Calculations on LaPd2GaSi (P4/nmm) with r²SCAN yield an interband ε2 (3 eV) of 6.2 and an interband ε2 (5 eV) of 7.4.
With r²SCAN, we obtain for Ca$_4$Pd$_3$ (R$\bar{3}$m) an interband ε2 (0.5 eV) of 32, an interband ε2 (0.75 eV) of 44, an interband ε2 (1 eV) of 53, an interband ε2 (1.25 eV) of 31, an interband ε2 (1.5 eV) of 21 and an interband ε2 (2 eV) of 10.
With r²SCAN, we obtain for SrPd$_5$Ge$_3$ (Cmcm) an interband ε2 (3 eV) of 9.9 and an interband ε2 (5 eV) of 5.6.
With r²SCAN, we obtain for Cu$_2$Al$_5$ (C2/c) an interband ε2 (3 eV) of 15 and an interband ε2 (5 eV) of 3.5.
Calculations on LaCuIn$_2$ (I4/mmm) with r²SCAN yield an interband ε2 (0.5 eV) of 53, an interband ε2 (0.75 eV) of 48, an interband ε2 (1 eV) of 57, an interband ε2 (1.25 eV) of 46, an interband ε2 (1.5 eV) of 35 and an interband ε2 (2 eV) of 17.
With r²SCAN, we obtain for Ba$_3$Ag$_4$Al$_7$ (C2/m) an interband ε2 (0.5 eV) of 52, an interband ε2 (0.75 eV) of 40, an interband ε2 (1 eV) of 40, an interband ε2 (1.25 eV) of 32, an interband ε2 (1.5 eV) of 24 and an interband ε2 (2 eV) of 20.
With r²SCAN, we obtain for Sr$_2$Cu$_4$Ga$_3$Ge (P$\bar{4}$m2) an interband ε2 (0.5 eV) of 71, an interband ε2 (0.75 eV) of 56, an interband ε2 (1 eV) of 33, an interband ε2 (1.25 eV) of 29, an interband ε2 (1.5 eV) of 29 and an interband ε2 (2 eV) of 13.
With r²SCAN, we obtain for ordered SrMg$_{0.5}$Zn$_{1.5}$Pd$_2$ (P$\bar{4}$m2) an interband ε2 (3 eV) of 7.3 and an interband ε2 (5 eV) of 3.5.